HSE run on AlN2OP [C2/c, monoclinic] finished: theoretical band gap = 5.37 eV
r²SCAN run on IrO7P2 [P-1, triclinic] finished: mean phonon frequency (Ir) = 200 cm-1, mean phonon frequency (P) = 627 cm-1, mean phonon frequency (O) = 538 cm-1
r²SCAN+rVV10 run on Nb2Se9 [P-1, triclinic] finished: nearest neighbours (Se–Se) = 2.32 Å, nearest neighbours (Nb–Se) = 2.63 Å
r²SCAN+U run on Ni2Te3O8 [C2/c] finished: electrons per atom (filled shells, Ni 3d) = 8.2, band centre from the valence band top (filled shells, Ni 3d) = -2.56 eV, electrons per atom (filled shells, Te 5s) = 1.4, band centre from the valence band top (filled shells, Te 5s) = -8.51 eV, electrons per atom (filled shells, Te 5p) = 1.9, band centre from the valence band top (filled shells, Te 5p) = -4.42 eV
PET-MAD-S 1.6 (machine-learned potential) run on Ga2InZr [P4/mmm, tetragonal] finished: lowest optical phonon at the zone centre (negative if imaginary) = 107.0 cm⁻¹
r²SCAN+U+rVV10 run on Ag5Br8Cr [Cmmm, orthorhombic] finished: magnetisation = 0.096 T
r²SCAN+U run on AgCoF8Ni2 [Cmmm, orthorhombic], 300 K finished: frequency below which heat is carried in 100 nm grains (50%) = 88 cm-1, frequency below which heat is carried in 100 nm grains (90%) = 219 cm-1
r²SCAN with HSE06 band edges run on ordered Ga0.2Al0.8P [Imm2, orthorhombic], gallium antisite on the aluminum site (GaAl), defect at 4d (0, 0.4, 0), synthesis conditions under which it forms most readily finished: formation energy with Fermi level at valence band top (charge 0) = 0.02 eV
PET-OMat-S (machine-learned potential) run on Ag3Pd [I4/mmm, tetragonal] finished: lowest optical phonon at the zone centre (negative if imaginary) = 113.8 cm⁻¹
r²SCAN with HSE06 band edges run on ordered BeSn0.5Ge0.5As2 [I-4, tetragonal], carbon at the arsenic position (CAs) finished: transition level above valence band (0/-1) = 0.03 eV, transition level below conduction band (0/-1) = 1.28 eV
r²SCAN run on AgCuIn2 [Amm2, orthorhombic] finished: electrons per atom (filled shells, In 5p) = 2.1, band centre from the Fermi level (filled shells, In 5p) = -3.48 eV
r²SCAN with HSE06 band edges run on high-pressure clinoenstatite (magnesium metasilicate), phosphorus at the silicon position (PSi) finished: zero phonon line (hole capture at charge 0) = 4.73 eV, relaxation energy (hole capture at charge 0) = 3.57 eV, mean phonon energy (hole capture at charge 0) = 54 meV, lower bound on the Huang Rhys factor (hole capture at charge 0) = 66.8, classical barrier to nonradiative capture (hole capture at charge 0) = 0.09 eV